{"formula": "HfTaNb4", "sg": "C2/m", "xc": "r2SCAN", "unscreened free-electron (Drude) plasma energy [eV]": 6.25, "minimum Drude plasma frequency over polarization directions [eV]": 5.10, "lowest-energy plasmon [eV]": 13.11, "−ε_1/ε_2 at 633 nm": 0.44, "percentage of solar radiation absorbed by an opaque slab [%]": 32, "T_lum (film thickness 10 nm) [%]": 30}
{"formula": "SmMnTeO6", "sg": "Cc", "xc": "r2SCAN+U", "effective density of states for holes at room temperature [cm^-3]": 1.4e+20, "separation of the two highest valence bands in the VBM spin channel [eV]": 0.00, "splitting between the highest spin-up and highest spin-down valence states [eV]": 1.68}
{"formula": "hexagonal GaN (10-10) covered by ScN (100)", "xc": "r2SCAN+rVV10 with HSE06 band edges", "remark": "this method missed its lab check", "VBO (ScN − GaN) [eV]": 1.28, "CBO (ScN − GaN) [eV]": -1.00}
{"formula": "CoGaF5", "sg": "C2/c", "xc": "r2SCAN+U", "m_h* (2° from a) [m0]": 39}
{"formula": "AgPS2", "sg": "R-3", "xc": "r2SCAN", "electron mass m* in the basal (ab) plane [m0]": 2.5, "c-axis electron effective mass [m0]": 1.7}
{"formula": "Rb2MoO3(SeO3)", "sg": "Pnma", "xc": "r2SCAN", "Se–O nearest-neighbor distance [Å]": 1.65, "Mo–O nearest-neighbor distance [Å]": 1.74, "Rb–O nearest-neighbor distance [Å]": 2.90}
{"formula": "C16H14F3N5O", "sg": "P21", "xc": "r2SCAN with spin–orbit coupling", "bandgap (r2SCAN, SOC included) [eV]": 3.55}
{"formula": "In3AlP2Sb2", "sg": "Cm", "xc": "PET-MAD-S 1.6+D3(BJ) (machine-learned potential)", "G_H [GPa]": 27.30, "Hill-averaged Young's modulus [GPa]": 70.56, "Poisson's ratio from the Hill-averaged bulk and shear moduli": 0.292, "hardness (Vickers, empirical estimate) [GPa]": 4.122, "longitudinal wave speed c_L in a polycrystal [km s⁻¹]": 4.313, "S-wave velocity of the polycrystalline material [km s⁻¹]": 2.336}
{"formula": "IrSiS", "sg": "P21/c", "case": "S-site Se, optimal growth conditions for forming the defect", "xc": "r2SCAN with HSE06 band edges", "formation energy in the 0 charge state with the Fermi level at the valence band maximum [eV]": 0.16}
{"formula": "MoxIr1−xO2 (x = 0.5)", "sg": "P42/mnm", "case": "substitutionally disordered alloy", "xc": "r2SCAN+U", "average magnitude of the local Ir spin moment (atomic spheres) [μ_B]": 0.16, "average magnitude of the local Mo spin moment (atomic spheres) [μ_B]": 1.11, "average magnitude of the local O spin moment (atomic spheres) [μ_B]": 0.07}
{"formula": "Y6Zn5Al(010)", "sg": "Cmmm", "case": "d_slab = 7.5 Å", "xc": "r2SCAN", "work function [eV]": 3.6}
{"formula": "Cu3VTe3S", "sg": "R3m", "xc": "r2SCAN", "V–S nearest-neighbor distance [Å]": 2.20, "Cu–S nearest-neighbor distance [Å]": 2.28, "V–Te nearest-neighbor distance [Å]": 2.55}
{"formula": "Ag5SbS4", "sg": "Immm", "measured": "Ag5SbS4 (stephanite, Cmc21): density = 6.25 g/cm³ (specific gravity)", "xc": "r2SCAN", "distance to the convex hull [meV/atom]": 107, "cohesion energy [eV per atom]": 2.95, "density ρ [g/cc]": 6.24, "energy of formation including the spin-orbit interaction [eV per atom]": -0.078}
{"formula": "CdGa4P4S", "sg": "R3m", "xc": "r2SCAN", "average Bader volume per Cd atom [Å^3]": 20.3, "average Bader volume per Ga atom [Å^3]": 14.8, "average Bader volume per P atom [Å^3]": 26.3, "average Bader volume per S atom [Å^3]": 26.4}
{"formula": "CuPtF6", "sg": "P-1", "xc": "HSE06", "largest unsigned sphere-projected magnetic moment among copper sites [μ_B]": 0.84}
{"formula": "C18H28CuN6O10", "sg": "P-1", "xc": "r2SCAN+rVV10", "electric field gradient V_zz at Cu [×10²¹ V/m²]": -7.79, "electric field gradient asymmetry η at the copper nucleus": 0.15, "absolute value of eQV_zz/h at the copper nucleus [MHz]": 41.5, "highest nuclear quadrupole resonance frequency of copper [MHz]": 20.8}
{"formula": "Ca3LaTe4", "sg": "I4/mmm", "xc": "r2SCAN+rVV10", "Ca-3d N(E_F) per eV per Ca atom": 0.28, "La-5d N(E_F) per eV per La atom": 1.04, "La-4f N(E_F) per eV per La atom": 0.13, "Te-5s N(E_F) per eV per Te atom": 0.001, "Te-5p N(E_F) per eV per Te atom": 0.033}
{"formula": "Ir2HfAl", "sg": "I4/mmm", "xc": "r2SCAN", "L* (CIELAB colour)": 76, "CIELAB a* (+ red, − green)": 7, "b*": 3, "C*_ab": 8}
{"formula": "Ba2SrGa2As4", "sg": "C2/m", "xc": "r2SCAN with spin–orbit coupling", "remark": "The undoped crystal's own electrons and holes change the coefficient by 10 μV/K or more up to 10¹⁹ per cm³ at 300 K, up to 10²⁰ at 600 K and up to 10²⁰ at 900 K, and the second set's often at heavier doping and lower temperature too. Those values, of which some even have their sign reversed, hang on the gap, and on giving electrons and holes the same relaxation time. r2SCAN usually makes a gap too narrow. HSE06 gives these bands a gap of 0.44 eV", "Seebeck coeff. (intrinsic, 3rd most conductive direction, 300 K) [μV K⁻¹]": 105, "Seebeck coeff. (intrinsic, 3rd most conductive direction, 600 K) [μV K⁻¹]": 62, "Seebeck coeff. (intrinsic, 3rd most conductive direction, 900 K) [μV K⁻¹]": 48}
{"formula": "NiIr", "sg": "C2/m", "xc": "r2SCAN", "3d-projected electron count per Ni site in the occupied bands": 8.7, "E_F-referenced center of mass of the occupied Ni 3d partial DOS [eV]": -2.16, "5d-projected electron count per Ir site in the occupied bands": 7.9, "E_F-referenced center of mass of the occupied Ir 5d partial DOS [eV]": -3.88}
{"formula": "V6PdPt", "sg": "Pm-3", "case": "(1+1) SL", "xc": "PBEsol", "enthalpy of formation [eV per atom]": -0.3}
{"formula": "NiTi2O2(PO4)2", "sg": "P21/c", "case": "temperature: 300 K", "xc": "r2SCAN+U", "phonon thermal conductivity along the a axis [W/m-K]": 6.3, "κ_L along b [W/m-K]": 5.8, "κ_L,c [W/m-K]": 5.4}
{"formula": "Mg2ZnS3", "sg": "Cc", "case": "antisite S on the Zn sublattice", "xc": "HSE06", "trap level E_t − E_v (−1/−2) [eV]": 2.45, "trap depth E_c − E_t (−1/−2) [eV]": 1.65}
{"formula": "SmPS", "sg": "Pnma", "case": "at 300 K", "xc": "r2SCAN", "median heat-carrier speed in the least thermally conductive direction [km s⁻¹]": 2.0, "median relaxation time of heat-carrying phonons along the lowest-κ direction [ps]": 21}
{"formula": "Cu2NiIn", "sg": "P4/mmm", "xc": "r2SCAN", "near-Fermi-level density of states (DOS, window half-width ≈ 0.2 eV) [states/eV per atom]": 0.462, "average v_F [10⁵ m/s]": 6.198}
{"formula": "SrPd3Bi3", "sg": "P63/m", "xc": "r2SCAN+rVV10", "absolute value of eQV_zz/h at the palladium nucleus [MHz]": 132, "highest nuclear quadrupole resonance frequency of palladium [MHz]": 36.9, "electric field gradient V_zz at Bi [×10²¹ V/m²]": -25.8, "electric field gradient asymmetry η at the bismuth nucleus": 0.36, "absolute value of eQV_zz/h at the bismuth nucleus [MHz]": 263, "highest nuclear quadrupole resonance frequency of bismuth [MHz]": 43.4}
{"formula": "CuAlS2", "sg": "P-4m2", "case": "interstitial S, in the growth that favours it most", "xc": "r2SCAN with HSE06 band edges", "remark": "further charges may be stable", "formation energy in the 0 charge state with the Fermi level at the valence band maximum [eV]": 2.56, "formation energy in the -1 charge state with the Fermi level at the valence band maximum [eV]": 4.69, "formation energy in the -2 charge state with the Fermi level at the valence band maximum [eV]": 6.66}
{"formula": "Cu3In3SiSe8", "sg": "P-4", "case": "on the lattice of Cu3Ga3SiSe8", "xc": "optPBE-vdW", "calculated E_gap [eV]": 0.4}
{"formula": "ordered Ti2As0.5Sb0.5Bi", "sg": "P2/m", "xc": "r2SCAN", "⟨d⟩ from the Ti site to its 6 NNs [Å]": 2.792}
{"formula": "IGZO", "sg": "P2/m", "case": "defect pair of Zn-site Li and O-site N, atomically ordered alloy", "xc": "HSE06", "remark": "the host may rearrange around Li_Zn–N_O(+6); Li_Zn–N_O(+6) may not be converged; shallow levels aren't counted", "maximum stable defect charge q [e]": 6}
{"formula": "La5ZnSn2", "sg": "I4/mcm", "xc": "r2SCAN", "shear modulus of elasticity [GPa]": 16.3, "elastic modulus [GPa]": 43.2, "lateral contraction ratio ν": 0.32, "density ρ [g/cc]": 6.57, "bulk modulus [GPa]": 38.6, "A_U": 3.7}
{"formula": "ordered MgAcGeI0.25Br0.75", "sg": "Pm", "xc": "PET-OMat-S (machine-learned potential)", "remark": "doubtful: it includes the strain energy of another functional's geometry", "ΔE_mix vs. R-3m MgAcGeBr and R-3m MgAcGeI [meV/atom]": -0.037}